| compound | symmetry | system | theory | remark | result |
|---|---|---|---|---|---|
| SrHfTe6 | Amm2 | sheet, 1 layer | LDA+SOC | - | calculated band gap 0.00 eV |
| orthorhombic Be4 S5 Zn1 | #44 | temperature: 300, bands: hse06, carriers: holes, doping: 19 | AMSET (r2SCAN's bands fitted to HSE06's, with spin-orbit coupling) | - | mobility of holes at 300 K by AMSET 112 cm²/(V s); mobility of holes at 300 K by AMSET along the second-best axis 71 cm²/(V s); share of polar phonons in the pure crystal's scattering of holes at 300 K 81 %; rate at which polar phonons scatter holes in the pure crystal at 300 K 19.9 per ps; mobility with 10¹⁹ holes per cm³ at 300 K by AMSET 39 cm²/(V s); conductivity with 10¹⁹ holes per cm³ at 300 K by AMSET 62 S/cm |
| rhombohedral Hf4 Lu1 N5 | #166 | - | r2SCAN meta-GGA | - | magnetic moment 0.00 μB per atom |
| tetragonal As1 Bi1 F10 | #83 | - | HSE06 hybrid DFT | doubtful: it includes the strain energy of another functional's geometry | energy of mixing from BiF5 and AsF5 in the I4/m structure 36.61 meV/atom |
| CaCu5-type GdCu5 | - | - | r2SCAN meta-GGA | - | formation energy -0.17 eV per atom |
| orthorhombic Li5 P3 Ti1 | #44 | - | G0W0 with the Bethe-Salpeter equation (from r2SCAN) | estimated for the indirect exciton, with the direct one at 2.27 eV | calculated optical gap by G0W0 and the Bethe-Salpeter equation 1.87 eV |
| monoclinic Al1 As2 Cs1 O7 | #14 | - | HSE06 hybrid DFT | - | calculated least direct gap 5.49 eV |
| YNiSi | P-6m2 | - | r2SCAN meta-GGA | - | bulk modulus 112 GPa; shear modulus 43 GPa; Young's modulus 114 GPa |